1. Ba₂Sr₃CaSi₂O₁₀ in Pmc2₁, (0 1 0) surface plane: r²SCAN r2SCAN-calculated energy of nondissociative adsorption of H₂ -0.13 eV